| compound | space group | functional | elastic constant (C11) [GPa] | elastic constant (C12) [GPa] | elastic constant (C13) [GPa] | elastic constant (C22) [GPa] | elastic constant (C23) [GPa] | elastic constant (C33) [GPa] |
|---|---|---|---|---|---|---|---|---|
| BiNiO3 | P-1 | r²SCAN+U | 243 | 98.5 | 75.9 | 232 | 95.2 | 178 |